Simulation summary

DFT-r2SCAN run on BaSiF6 (barium silicofluoride) (R-3m) finished: gap slope with pressure = 108 meV/GPa, calculated gap slope with log volume = -6.74 eV, calculated least direct gap slope with log volume = -6.74 eV, hydrostatic bulk modulus = 62.3 GPa
DFT-r2SCAN run on BaNbO3 (P63/mmc) finished: gap slope with pressure = -17.7 meV/GPa, calculated gap slope with log volume = 2.30 eV, calculated least direct gap slope with log volume = 2.30 eV, hydrostatic bulk modulus = 130 GPa
DFT-r2SCAN run on MgTi2O5 (magnesium dititanate) (Cmcm) finished: gap slope with pressure = -23.3 meV/GPa, calculated gap slope with log volume = 2.27 eV, calculated least direct gap slope with log volume = 2.30 eV, hydrostatic bulk modulus = 97.5 GPa; vs observed: bulk modulus = 165 GPa (karrooite (pseudobrookite type), ordered cations, K' fixed at 4, high-pressure X-ray diffraction)
DFT-r2SCAN run on BaPt2S3 (P41212) finished: gap slope with pressure = 45.8 meV/GPa, calculated gap slope with log volume = -3.21 eV, hydrostatic bulk modulus = 70.1 GPa
r2SCAN+rVV10 run on RbAsSe2 (C2/c) finished: gap slope with pressure = -25.4 meV/GPa, calculated gap slope with log volume = 0.40 eV, calculated least direct gap slope with log volume = 0.50 eV, hydrostatic bulk modulus = 15.8 GPa
DFT-r2SCAN run on Au2(Se2O5)(SeO3)2 (C2/c) finished: gap slope with pressure = 52.8 meV/GPa, calculated gap slope with log volume = -1.20 eV, hydrostatic bulk modulus = 22.6 GPa
r2SCAN+U+rVV10 run on Sn2MoF8 (P-1) finished: gap slope with pressure = -98.0 meV/GPa, calculated gap slope with log volume = 2.08 eV, calculated least direct gap slope with log volume = 2.08 eV, log moment slope with log volume = 0.02, hydrostatic bulk modulus = 21.2 GPa
r2SCAN+rVV10 run on SeS2 (selenium disulfide) (C2) finished: gap slope with pressure = -188 meV/GPa, calculated gap slope with log volume = 2.21 eV, calculated least direct gap slope with log volume = 2.21 eV, hydrostatic bulk modulus = 11.8 GPa